First-principles data

Formula  Space group  Theory  Result
Mg2TaPd9  P4/mmm  r2SCAN meta-GGA  Fermi-level DOS projected onto Ta 5d orbitals (per eV per Ta atom) 0.59; Fermi-level DOS projected onto Pd 4d orbitals (per eV per Pd atom) 0.60
Sr3In3Al2  C2/m  r2SCAN meta-GGA  Fermi-level DOS projected onto Sr 4d orbitals (per eV per Sr atom) 0.42; Fermi-level DOS projected onto In 5s orbitals (per eV per In atom) 0.055; Fermi-level DOS projected onto In 5p orbitals (per eV per In atom) 0.40; Fermi-level DOS projected onto Al 3p orbitals (per eV per Al atom) 0.36
Zr2Zn3Al  P6_3/mmc  r2SCAN meta-GGA  Fermi-level DOS projected onto Zr 4d orbitals (per eV per Zr atom) 0.76; Fermi-level DOS projected onto Zn 3d orbitals (per eV per Zn atom) 0.011; Fermi-level DOS projected onto Al 3p orbitals (per eV per Al atom) 0.13
BaCa2Zn  I4/mmm  r2SCAN meta-GGA  Fermi-level DOS projected onto Ba 5d orbitals (per eV per Ba atom) 1.22; Fermi-level DOS projected onto Ca 3d orbitals (per eV per Ca atom) 0.57; Fermi-level DOS projected onto Zn 3d orbitals (per eV per Zn atom) 0.006
La5NS4  R-3m  r2SCAN meta-GGA  Fermi-level DOS projected onto La 5d orbitals (per eV per La atom) 0.65; Fermi-level DOS projected onto La 4f orbitals (per eV per La atom) 0.15; Fermi-level DOS projected onto N 2p orbitals (per eV per N atom) 0.075; Fermi-level DOS projected onto S 3p orbitals (per eV per S atom) 0.058
LaSc4Zn5  P4/mmm  r2SCAN meta-GGA  Fermi-level DOS projected onto La 5d orbitals (per eV per La atom) 1.54; Fermi-level DOS projected onto La 4f orbitals (per eV per La atom) 0.16; Fermi-level DOS projected onto Sc 3d orbitals (per eV per Sc atom) 1.20; Fermi-level DOS projected onto Zn 3d orbitals (per eV per Zn atom) 0.019
Ti2TaPd  P4/mmm  r2SCAN meta-GGA  Fermi-level DOS projected onto Ti 3d orbitals (per eV per Ti atom) 0.87; Fermi-level DOS projected onto Ta 5d orbitals (per eV per Ta atom) 0.81; Fermi-level DOS projected onto Pd 4d orbitals (per eV per Pd atom) 0.19
Ba2Sn8Bi  P-1  r2SCAN meta-GGA  Fermi-level DOS projected onto Ba 5d orbitals (per eV per Ba atom) 0.33; Fermi-level DOS projected onto Sn 5s orbitals (per eV per Sn atom) 0.073; Fermi-level DOS projected onto Sn 5p orbitals (per eV per Sn atom) 0.32; Fermi-level DOS projected onto Bi 6s orbitals (per eV per Bi atom) 0.032; Fermi-level DOS projected onto Bi 6p orbitals (per eV per Bi atom) 0.47
Zr6PdPt  I4/mmm  r2SCAN meta-GGA  Fermi-level DOS projected onto Zr 4d orbitals (per eV per Zr atom) 0.75; Fermi-level DOS projected onto Pd 4d orbitals (per eV per Pd atom) 0.12; Fermi-level DOS projected onto Pt 5d orbitals (per eV per Pt atom) 0.17
Bi2CdNpO8  Cmmm  r2SCAN meta-GGA  Fermi-level DOS projected onto Bi 6s orbitals (per eV per Bi atom) 0.18; Fermi-level DOS projected onto Bi 6p orbitals (per eV per Bi atom) 0.008; Fermi-level DOS projected onto Cd 4d orbitals (per eV per Cd atom) 0.003; Fermi-level DOS projected onto Np 6d orbitals (per eV per Np atom) 0.026; Fermi-level DOS projected onto Np 5f orbitals (per eV per Np atom) 0.33; Fermi-level DOS projected onto O 2p orbitals (per eV per O atom) 0.11
CsCo2P6O18  C2/m  r2SCAN+U  Fermi-level DOS projected onto Co 3d orbitals (per eV per Co atom) 2.19; Fermi-level DOS projected onto P 3p orbitals (per eV per P atom) 0.008; Fermi-level DOS projected onto O 2p orbitals (per eV per O atom) 0.072
CoSn6Sb  C2/m  r2SCAN meta-GGA  Fermi-level DOS projected onto Co 3d orbitals (per eV per Co atom) 0.47; Fermi-level DOS projected onto Sn 5s orbitals (per eV per Sn atom) 0.040; Fermi-level DOS projected onto Sn 5p orbitals (per eV per Sn atom) 0.31; Fermi-level DOS projected onto Sb 5s orbitals (per eV per Sb atom) 0.049; Fermi-level DOS projected onto Sb 5p orbitals (per eV per Sb atom) 0.13
Ti2Rh5Pt  Pbam  r2SCAN meta-GGA  Fermi-level DOS projected onto Ti 3d orbitals (per eV per Ti atom) 0.51; Fermi-level DOS projected onto Rh 4d orbitals (per eV per Rh atom) 0.55; Fermi-level DOS projected onto Pt 5d orbitals (per eV per Pt atom) 0.30
Mg3AuIn  C2/m  r2SCAN meta-GGA  Fermi-level DOS projected onto Au 5d orbitals (per eV per Au atom) 0.043; Fermi-level DOS projected onto In 5s orbitals (per eV per In atom) 0.11; Fermi-level DOS projected onto In 5p orbitals (per eV per In atom) 0.52
Ir3PtGe4  Pm  r2SCAN meta-GGA  Fermi-level DOS projected onto Ir 5d orbitals (per eV per Ir atom) 0.39; Fermi-level DOS projected onto Pt 5d orbitals (per eV per Pt atom) 0.17; Fermi-level DOS projected onto Ge 4s orbitals (per eV per Ge atom) 0.039; Fermi-level DOS projected onto Ge 4p orbitals (per eV per Ge atom) 0.22
TiFe2Al5  I4/mmm  r2SCAN meta-GGA  Fermi-level DOS projected onto Ti 3d orbitals (per eV per Ti atom) 0.94; Fermi-level DOS projected onto Fe 3d orbitals (per eV per Fe atom) 0.89; Fermi-level DOS projected onto Al 3p orbitals (per eV per Al atom) 0.13